[r²SCAN] Mo₃B₂ (space group P4/mbm, tetragonal): imaginary part of the interband dielectric function at 3 eV = 18, imaginary part of the interband dielectric function at 5 eV = 14
[r²SCAN] MgV₂Pd₉ (space group P4/mmm, tetragonal): ρλ along the worst axis = 29.4 ×10⁻¹⁶ Ω m²
[r²SCAN] ordered Ba₀.₅Ca₀.₅Ni₂Si (space group P-6m2, hexagonal): Ca quadrupolar coupling constant CQ (absolute value) = 3.67 MHz, highest Ca NQR frequency = 0.787 MHz, main component Vzz of the EFG tensor at Si = 5.36 ×10²¹ V/m², Si-site field-gradient asymmetry parameter = 0.00
[LDA] Cr₂B, film, in (010) orientation,, thickness ~7 Å, Mo replacing the outermost Cr atoms: magnetic moment per atom = 0.00 Bohr magnetons per atom
[r2SCAN+rVV10] Cs3ZnBr5 (space group I4/mcm): E above hull = 0.0 meV atom⁻¹, cohesive energy = 3.04 eV atom⁻¹, theoretical density = 4.23 g cm⁻³
[HSE06] hollandite-type KIr₄O₈ (space group C2/m, monoclinic): max abs(m) in Ir atomic spheres = 0.34 μB, max abs(m) in O atomic spheres = 0.25 μB
[r²SCAN] RuPS (space group P2₁/c, monoclinic): high-frequency relative permittivity = 17.0, ionic contribution to the dielectric constant = 6.28, optical index n = 4.13, optical anisotropy Δn = 0.118, normal-incidence reflectivity from ε∞ = 0.372, electronic polarizability αe = 9.07 Å³ per formula unit
[r2SCAN+U+rVV10 shifted to the HSE06 gap] In₂CrBr₈ (space group C2/m, monoclinic): long-wavelength refractive index = 1.90, high-frequency relative permittivity = 3.63, real refractive index (589 nm) = 1.97, long-wavelength Δn = 0.114, birefringence value (Δn) at λ = 589 nm = 0.130, photon energy hν at the 1 per micron onset of direct absorption = 2.55 eV
[r²SCAN] Ca2Rh2Sb (space group C2/c): bandgap calculated with spin–orbit coupling (SOC) = 0.00 eV
[r²SCAN] Nb3V4W2 (space group P-3m1): 4d-projected electron count per Nb site in the occupied bands = 4.4, centroid of the occupied Nb 4d PDOS (EF = 0) = -1.92 eV, 3d-projected electron count per V site in the occupied bands = 3.9, centroid of the occupied V 3d PDOS (EF = 0) = -1.39 eV, 5d-projected electron count per W site in the occupied bands = 5.0, centroid of the occupied W 5d PDOS (EF = 0) = -2.03 eV
[r2SCAN+rVV10 with HSE06 band edges] tellurite (TeO₂), substitutional Sb impurity at the Te site (SbTe), Δμ at the growth limit of lowest defect ΔHf: energy of formation for net charge +1 with the electron chemical potential at the VBM = 0.20 eV, energy of formation for net charge 0 with the electron chemical potential at the VBM = 1.30 eV, energy of formation for net charge -1 with the electron chemical potential at the VBM = 2.48 eV
[r²SCAN] Sc₄RhCu₂Zn (space group R-3m, rhombohedral): main component Vzz of the EFG tensor at Zn = -1.02 ×10²¹ V/m², Zn-site field-gradient asymmetry parameter = 0.00, Zn quadrupolar coupling constant CQ (absolute value) = 3.01 MHz, highest Zn NQR frequency = 0.903 MHz
[r²SCAN] V7B4C4 (space group Immm): elastic constant C11 = 618 GPa, elastic constant C12 = 170 GPa, elastic constant C13 = 123 GPa, elastic constant C22 = 545 GPa, elastic constant C23 = 160 GPa, elastic constant C33 = 624 GPa
[r2SCAN+rVV10] Rb₂CaCdSb₂ (space group Ibam, orthorhombic): Bader partial charge averaged over Rb sites = 0.73 e, Bader partial charge averaged over Ca sites = 1.35 e, Bader partial charge averaged over Cd sites = 0.24 e, Bader partial charge averaged over Sb sites = -1.53 e
[r²SCAN] NdIrGeSi (space group Cmcm, orthorhombic): second-highest principal plasma energy divided by the highest = 0.93, solar absorptivity of a planar surface = 44 %, visible light transmittance of a film 10 nm thick = 34 %, localised surface plasmon Q factor (−ε1/ε2) for 633 nm light = 0.00, reflectance R at λ = 633 nm = 48 %, reflectivity difference ΔR between polarisations at λ = 633 nm = 7 points
[r2SCAN with spin–orbit coupling] SrPtGeO₅ (space group C2/c, monoclinic), free carriers (electrons) (remark: The undoped crystal's own electrons and holes change the coefficient by 10 μV/K or more up to 10¹⁸ per cm³ at 600 K and up to 10¹⁹ at 900 K, and the second set's often at heavier doping and lower temperature too. Those values hang on the gap, and on giving electrons and holes the same relaxation time. r2SCAN usually makes a gap too narrow. HSE06 gives these bands a gap of 1.90 eV): thermopower at 300 K for a doping level of 1e+18 cm⁻³ = -505 uV/K, thermopower at 300 K for a doping level of 1e+19 cm⁻³ = -309 uV/K, thermopower at 300 K for a doping level of 1e+20 cm⁻³ = -133 uV/K, thermopower at 300 K for a doping level of 1e+21 cm⁻³ = -30 uV/K
[r2SCAN+rVV10] Tl₂CS₃ (space group C2/c, monoclinic): average phonon frequency of the Tl atoms = 43 cm^-1, average phonon frequency of the C atoms = 673 cm^-1, average phonon frequency of the S atoms = 229 cm^-1
[r2SCAN+rVV10 with HSE06 band edges] cubic KCl(110)/monoclinic Nb₂O₅(100) interface: Ev(KCl) - Ev(Nb₂O₅) = 0.04 eV, Ec(KCl) - Ec(Nb₂O₅) = 2.52 eV
[PBEsol+DMFT] CuTi2Sb3 (space group P-4m2), +5.4% shear strain between [100] and [001]: largest local d moment surviving at long times in the paramagnet = 0.239 μB, maximum instantaneous local moment of a d shell = 1.665 μB, quasiparticle mass enhancement = 1.207
[r2SCAN+rVV10] Ho2MgSe4 (space group Fd-3m): average Bader volume of Ho = 15.8 Å3, average Bader volume of Mg = 7.1 Å3, average Bader volume of Se = 38.2 Å3
[PET-OMat-S (machine-learned potential)] Ti₂Rh₃Cu (space group P-3m1, trigonal): isotropic shear modulus μ (Hill approximation) = 47.51 GPa, Hill-averaged Young's modulus = 131.3 GPa, C11 = 282.4 GPa, C12 = 155.5 GPa, C13 = 123.2 GPa, C33 = 295.9 GPa
[PBEsol] AgIn2BiSe2 (space group I-4m2): isotropic shear modulus μ (Hill approximation) = 13.01 GPa, Hill-averaged Young's modulus = 35.64 GPa, C11 = 69.95 GPa, C12 = 30.69 GPa, C13 = 39.88 GPa, C33 = 52.73 GPa
[r2SCAN with HSE06 band edges] Ga5P3Se3 (space group Pmm2), Se on Ga's site, site 2h at 0.5 0.16 0.5 (remark: further charges may be stable): (0/+) donor level above the valence band = 0.13 eV, (0/+) donor level below the conduction band = 1.46 eV, (−/0) acceptor level above the valence band = 0.34 eV, (−/0) acceptor level below the conduction band = 1.25 eV, (3−/−) transition level above the valence band = 1.54 eV, (3−/−) transition level below the conduction band = 0.05 eV
[r2SCAN with HSE06 band edges] zinc-blende BeSe (space group F-43m, cubic), substitutional Al impurity at the Be site (AlBe), Δμ at the growth limit of lowest defect ΔHf (remark: further charges may be stable): E_form (EF at midgap) = 0.34 eV